Task: estimate the r²SCAN result for tetragonal BaBi2Ta2O9 (I4/mmm).
Answer: convex hull distance ΔE_hull 17 meV per atom, cohesive energy (E_coh) 5.99 eV atom⁻¹, theoretical density 9.18 g/cm³ and SOC-corrected formation energy -2.487 eV atom⁻¹

Q: What does r²SCAN give for rhombohedral K2PtTe3O12 (R-3m)?
A: The convex hull distance ΔE_hull is 0.0 meV per atom, the cohesive energy (E_coh) is 3.90 eV atom⁻¹, the theoretical density is 5.51 g/cm³ and the SOC-corrected formation energy is -1.211 eV atom⁻¹.

Task: estimate the r2SCAN+rVV10 result for trigonal InSnTe3 (P-31m).
Answer: convex hull distance ΔE_hull 65 meV per atom, cohesive energy (E_coh) 2.99 eV atom⁻¹, theoretical density 5.94 g/cm³ and SOC-corrected formation energy -0.261 eV atom⁻¹

Task: estimate the r²SCAN result for orthorhombic Rb2ReO2F4 (Cmc21).
Answer: convex hull distance ΔE_hull 0.0 meV per atom, cohesive energy (E_coh) 4.58 eV atom⁻¹, theoretical density 5.12 g/cm³ and SOC-corrected formation energy -2.546 eV atom⁻¹

Q: What does r2SCAN+rVV10 give for PdC4N2H6Br2 (P21/c)?
A: The convex hull distance ΔE_hull is 275 meV per atom, the cohesive energy (E_coh) is 4.23 eV atom⁻¹ and the theoretical density is 2.70 g/cm³.

Q: What does r2SCAN+U give for trigonal CdInPuBr6 (P-31c)?
A: The convex hull distance ΔE_hull is 21 meV per atom and the theoretical density is 4.79 g/cm³.

Task: estimate the r2SCAN+rVV10 result for monoclinic K2Ce2NpS6 (C2/m).
Answer: convex hull distance ΔE_hull 43 meV per atom, cohesive energy (E_coh) 5.12 eV atom⁻¹, theoretical density 4.01 g/cm³ and SOC-corrected formation energy -2.036 eV atom⁻¹

Task: estimate the r2SCAN+rVV10 result for C8H8N2O (P-1).
Answer: convex hull distance ΔE_hull 171 meV per atom, cohesive energy (E_coh) 5.04 eV atom⁻¹ and theoretical density 1.47 g/cm³

Task: estimate the r²SCAN result for monoclinic Sr2ZnRhO6 (P21/c).
Answer: convex hull distance ΔE_hull 0.0 meV per atom, cohesive energy (E_coh) 4.66 eV atom⁻¹ and theoretical density 5.96 g/cm³

Q: What does r2SCAN+rVV10 give for C14H32I4P2Se2 (P-1)?
A: The convex hull distance ΔE_hull is 30 meV per atom, the cohesive energy (E_coh) is 3.91 eV atom⁻¹, the theoretical density is 2.44 g/cm³ and the SOC-corrected formation energy is -0.190 eV atom⁻¹.

Task: estimate the r²SCAN result for Ge3Si2O(PO4)6 (P-31c).
Answer: convex hull distance ΔE_hull 0.0 meV per atom, cohesive energy (E_coh) 5.45 eV atom⁻¹ and theoretical density 3.14 g/cm³

When Tm2S3 (P21/m) is measured, the density is 6.27 g/cm³ (Ho2S3 type).
Q: What does r²SCAN give for Tm2S3 (P21/m) (remark: 4f levels left out)?
A: The convex hull distance ΔE_hull is 20 meV per atom and the theoretical density is 6.52 g/cm³.

Q: What does r²SCAN give for monoclinic Rb2KPb2F7 (C2/m)?
A: The convex hull distance ΔE_hull is 68 meV per atom, the cohesive energy (E_coh) is 3.85 eV atom⁻¹, the theoretical density is 4.89 g/cm³ and the SOC-corrected formation energy is -2.618 eV atom⁻¹.

Q: What does r2SCAN+rVV10 give for monoclinic Na5TlSe4 (P21/m)?
A: The convex hull distance ΔE_hull is 0.0 meV per atom, the cohesive energy (E_coh) is 2.93 eV atom⁻¹, the theoretical density is 4.06 g/cm³ and the SOC-corrected formation energy is -1.051 eV atom⁻¹.

Q: What does r²SCAN give for monoclinic CrPaSe4 (C2/c)?
A: The convex hull distance ΔE_hull is 44 meV per atom, the cohesive energy (E_coh) is 4.51 eV atom⁻¹, the theoretical density is 7.07 g/cm³ and the SOC-corrected formation energy is -1.187 eV atom⁻¹.

Task: estimate the r²SCAN result for monoclinic Na3AlS3 (P21/c).
Answer: convex hull distance ΔE_hull 0.0 meV per atom, cohesive energy (E_coh) 3.64 eV atom⁻¹ and theoretical density 2.05 g/cm³

Task: estimate the r2SCAN+U result for V4O3F9 (P1).
Answer: convex hull distance ΔE_hull 1 meV per atom and theoretical density 3.49 g/cm³

Task: estimate the r²SCAN result for Gd2Zr2O7 (Fd-3m).
Answer: convex hull distance ΔE_hull 19 meV per atom, cohesive energy (E_coh) 7.32 eV atom⁻¹ and theoretical density 6.85 g/cm³

Q: What does r²SCAN give for triclinic Ag5Au3S4 (P1)?
A: The convex hull distance ΔE_hull is 28 meV per atom, the cohesive energy (E_coh) is 3.15 eV atom⁻¹, the theoretical density is 8.30 g/cm³ and the SOC-corrected formation energy is -0.106 eV atom⁻¹.

Task: estimate the r²SCAN result for trigonal ErLu2N3 (P-3m1) (remark: 4f levels left out).
Answer: convex hull distance ΔE_hull 2 meV per atom and theoretical density 11.45 g/cm³

Task: estimate the r2SCAN+rVV10 result for Cs2RbAsCl6 (Fm-3m).
Answer: convex hull distance ΔE_hull 54 meV per atom, cohesive energy (E_coh) 3.09 eV atom⁻¹ and theoretical density 3.17 g/cm³

Task: estimate the r²SCAN result for monoclinic NaBa2ReN4 (P21/m).
Answer: convex hull distance ΔE_hull 0.0 meV per atom, cohesive energy (E_coh) 4.91 eV atom⁻¹, theoretical density 6.13 g/cm³ and SOC-corrected formation energy -0.920 eV atom⁻¹

Task: estimate the r2SCAN+rVV10 result for triclinic C14H11NO4S (P-1).
Answer: convex hull distance ΔE_hull 287 meV per atom, cohesive energy (E_coh) 5.11 eV atom⁻¹ and theoretical density 1.53 g/cm³

Task: estimate the r²SCAN result for Na2BeSnAs2 (P3m1).
Answer: convex hull distance ΔE_hull 27 meV per atom, cohesive energy (E_coh) 2.94 eV atom⁻¹, theoretical density 3.88 g/cm³ and SOC-corrected formation energy -0.447 eV atom⁻¹